Calculated properties

LaAuAl (Imm2), (100) surface, 9.2 Å film / hybrid DFT (HSE06) / calculated E_g: 0.00 eV
BaAg2ZnF8 (P-1) / hybrid DFT (HSE06) / calculated E_g: 2.84 eV
RaGa2SiSe6 (P1) / r2SCAN+rVV10 / calculated E_g: 2.66 eV
ordered ZnTe0.6Se0.4 (C2) / hybrid DFT (HSE06) / calculated E_g: 2.27 eV
C22H24N2NiO8 (P-1) / hybrid DFT (HSE06) / calculated E_g: 3.03 eV
Ca2HfNb3Ir4 (C222) / HSEsol / calculated E_g: 0.00 eV
BaCa2CoF8 (P2/m) / hybrid DFT (HSE06) / calculated E_g: 5.59 eV
LaIrSiN (P4/nmm) / DFT (r2SCAN) / calculated E_g: 0.00 eV
Sc4BCl5 (C2/m) / hybrid DFT (HSE06) / calculated E_g: 0.00 eV
FeIrZn (Imm2) / DFT (r2SCAN) / calculated E_g: 0.00 eV
PuSnBr5 (P21/m) / hybrid DFT (HSE06) / calculated E_g: 2.80 eV
FeMnPtAu5 (Pmm2) / MS-PBEl / calculated E_g: 0.00 eV